DFT results

rigid-ion Morse (force field) run on 9R perovskite BaSiO3 finished: conventional cell volume (hexagonal axes, 45 atoms) = 554.3 Å³, volume per atom = 12.32 Å³
vdW-DF-cx run on fcc Rh finished: cell volume V = 54.20 Å³, number of atoms in the cell = 4
MACE-MPA-0 (machine-learned potential) run on RbKO6 (space group C2/m) (remark: doubtful: it relaxed to a cell whose proportions differ from the given one's by over 8%) finished: volume of the conventional unit cell = 302.3 Å³, number of formula units Z = 2, volume per atom = 18.89 Å³
r2SCAN run on AgCd3Hf3F20 (space group P63/m) finished: cell volume V = 805.1 Å³, number of formula units Z = 2
r²SCAN+rVV10 run on AgGa5Se4S4 (space group P-42m) finished: cell volume V (Z = 1) = 322.3 Å³, volume per atom = 23.02 Å³
MACE-MPA-0 (machine-learned potential) run on ordered chalcopyrite ZnSnP2 finished: cell volume V (16 atoms) = 373.8 Å³
PET-OMat-S (machine-learned potential) run on Sn4Zn2SeTe5 (space group P3m1) finished: cell volume (12 atoms) = 366.9 Å³
r2SCAN run on Ca3AlAs3 (space group P6_3/m) finished: volume of the unit cell (14 atoms) = 392.8 Å³